Computed values

r2SCAN gives Sc4AuPSe2 [P2/m] a reflectivity (450 nm) of 30 %, a reflectivity (550 nm) of 33 %, a reflectivity (633 nm) of 36 % and a reflectivity (650 nm) of 36 %. r2SCAN gives Hf₂ZrZnN (hafnium zirconium zinc nitride) [Cmcm] a reflectivity (450 nm) of 45 %, a reflectivity (550 nm) of 50 %, a reflectivity (633 nm) of 51 % and a reflectivity (650 nm) of 52 %. r2SCAN predicts that U₂SbO₂ [I4/mmm] has a reflectivity (450 nm) of 31 %, a reflectivity (550 nm) of 32 %, a reflectivity (633 nm) of 35 % and a reflectivity (650 nm) of 36 %. r2SCAN gives the Ti-Ir-Au-Zn compound TiIrAuZn [P4mm] a reflectivity (450 nm) of 51 %, a reflectivity (550 nm) of 52 %, a reflectivity (633 nm) of 56 % and a reflectivity (650 nm) of 56 %. r2SCAN predicts that ordered Hf₀.₅Ti₁.₅As [I4mm] has a reflectivity (450 nm) of 46 %, a reflectivity (550 nm) of 50 %, a reflectivity (633 nm) of 54 % and a reflectivity (650 nm) of 55 %. r2SCAN gives La2RhGe [Amm2] a reflectivity (450 nm) of 47 %, a reflectivity (550 nm) of 52 %, a reflectivity (633 nm) of 53 % and a reflectivity (650 nm) of 53 %. r2SCAN predicts that the Ba-Au-Zn compound BaAu₄Zn₆ [P6̄m2] has a reflectivity (450 nm) of 73 %, a reflectivity (550 nm) of 77 %, a reflectivity (633 nm) of 78 % and a reflectivity (650 nm) of 78 %. r2SCAN predicts that ScNbMn4 [R3m] has a reflectivity (450 nm) of 51 %, a reflectivity (550 nm) of 55 %, a reflectivity (633 nm) of 55 % and a reflectivity (650 nm) of 55 %. r2SCAN predicts that TiVH₄ (titanium vanadium hydride) [P4/mmm] has a reflectivity (450 nm) of 45 %, a reflectivity (550 nm) of 51 %, a reflectivity (633 nm) of 54 % and a reflectivity (650 nm) of 54 %. r2SCAN predicts that Ba6Rh2Au [C2/m] has a reflectivity (450 nm) of 39 %, a reflectivity (550 nm) of 38 %, a reflectivity (633 nm) of 41 % and a reflectivity (650 nm) of 41 %. r2SCAN gives the La-Ni-Zn compound LaNi₂Zn₃ [P6/mmm] a reflectivity (450 nm) of 55 %, a reflectivity (550 nm) of 52 %, a reflectivity (633 nm) of 53 % and a reflectivity (650 nm) of 55 %. r2SCAN predicts that Rh2FeIn [P4/mmm] has a reflectivity (450 nm) of 62 %, a reflectivity (550 nm) of 60 %, a reflectivity (633 nm) of 59 % and a reflectivity (650 nm) of 59 %. r2SCAN+rVV10 predicts that BiSn₄TeSe₂ [P2/m] has a reflectivity (450 nm) of 72 %, a reflectivity (550 nm) of 71 %, a reflectivity (633 nm) of 71 % and a reflectivity (650 nm) of 71 %. r2SCAN predicts that Y5Ir2Au [I4/mcm] has a reflectivity (450 nm) of 53 %, a reflectivity (550 nm) of 55 %, a reflectivity (633 nm) of 56 % and a reflectivity (650 nm) of 57 %. r2SCAN gives the Pd-Cu-Al compound Pd₃CuAl₂ [P4/mmm] a reflectivity (450 nm) of 44 %, a reflectivity (550 nm) of 59 %, a reflectivity (633 nm) of 68 % and a reflectivity (650 nm) of 69 %. r2SCAN gives 4H-silver [P6₃/mmc] a reflectivity (450 nm) of 92 %, a reflectivity (550 nm) of 94 %, a reflectivity (633 nm) of 95 % and a reflectivity (650 nm) of 95 %. r2SCAN predicts that Sc₂RhGeSi [C2/m] has a reflectivity (450 nm) of 46 %, a reflectivity (550 nm) of 46 %, a reflectivity (633 nm) of 47 % and a reflectivity (650 nm) of 46 %. r2SCAN gives LuRuH₄ (lutetium ruthenium hydride) [Ama2] a reflectivity (450 nm) of 29 %, a reflectivity (550 nm) of 29 %, a reflectivity (633 nm) of 41 % and a reflectivity (650 nm) of 43 %. r2SCAN gives Cu₁₂Sb₄S₁₃ [I4̄3m] a reflectivity (450 nm) of 35 %, a reflectivity (550 nm) of 34 %, a reflectivity (633 nm) of 31 % and a reflectivity (650 nm) of 32 %. r2SCAN predicts that the Sc-Ni-Rh-Al compound ScNiRhAl [F4̄3m] has a reflectivity (450 nm) of 41 %, a reflectivity (550 nm) of 39 %, a reflectivity (633 nm) of 41 % and a reflectivity (650 nm) of 45 %. r2SCAN predicts that Sc6Pd2In [Immm] has a reflectivity (450 nm) of 45 %, a reflectivity (550 nm) of 52 %, a reflectivity (633 nm) of 57 % and a reflectivity (650 nm) of 57 %. r2SCAN predicts that FeCo₂NiN (iron cobalt nickel nitride) [P4/mmm] has a reflectivity (450 nm) of 51 %, a reflectivity (550 nm) of 49 %, a reflectivity (633 nm) of 52 % and a reflectivity (650 nm) of 52 %. r2SCAN gives the Co-Zr-In compound Co₂ZrIn [Fm3̄m] a reflectivity (450 nm) of 51 %, a reflectivity (550 nm) of 47 %, a reflectivity (633 nm) of 45 % and a reflectivity (650 nm) of 45 %. r2SCAN predicts that SrLaC₄ (strontium lanthanum carbide) [C2/m] has a reflectivity (450 nm) of 8 %, a reflectivity (550 nm) of 3 %, a reflectivity (633 nm) of 34 % and a reflectivity (650 nm) of 44 %. r2SCAN predicts that CaLaCu2Ga2 [P-3m1] has a reflectivity (450 nm) of 45 %, a reflectivity (550 nm) of 62 %, a reflectivity (633 nm) of 70 % and a reflectivity (650 nm) of 70 %. r2SCAN predicts that the Ca-In-Sn compound Ca₂In₅Sn [Pbam] has a reflectivity (450 nm) of 80 %, a reflectivity (550 nm) of 82 %, a reflectivity (633 nm) of 82 % and a reflectivity (650 nm) of 82 %. r2SCAN predicts that Sc6GeTe2Se3 [C2/m] has a reflectivity (450 nm) of 31 %, a reflectivity (550 nm) of 30 %, a reflectivity (633 nm) of 31 % and a reflectivity (650 nm) of 30 %. r2SCAN gives Pd₃PtB (palladium platinum boride) [Immm] a reflectivity (450 nm) of 51 %, a reflectivity (550 nm) of 59 %, a reflectivity (633 nm) of 63 % and a reflectivity (650 nm) of 64 %. r2SCAN predicts that the Ba-Mg-Rh-In compound BaMg₂RhIn [P4/mmm] has a reflectivity (450 nm) of 47 %, a reflectivity (550 nm) of 44 %, a reflectivity (633 nm) of 39 % and a reflectivity (650 nm) of 38 %. r2SCAN gives the Y-Mg-Ir-Zn compound Y₃MgIr₃Zn₂ [Amm2] a reflectivity (450 nm) of 57 %, a reflectivity (550 nm) of 56 %, a reflectivity (633 nm) of 59 % and a reflectivity (650 nm) of 60 %. r2SCAN predicts that CaZn₄Ge₂ (calcium zinc germanide) [P2/m] has a reflectivity (450 nm) of 62 %, a reflectivity (550 nm) of 59 %, a reflectivity (633 nm) of 54 % and a reflectivity (650 nm) of 53 %. r2SCAN predicts that Sc6As5Te [C2/m] has a reflectivity (450 nm) of 40 %, a reflectivity (550 nm) of 41 %, a reflectivity (633 nm) of 39 % and a reflectivity (650 nm) of 39 %.